Computed values

Crystal, Symmetry, Theory, Volume of the conventional unit cell (16 atoms) [Å³], Volume per atom [Å³]
Sc3B5Sb8, P3m1, PBE+D3(BJ), 315.7, 19.73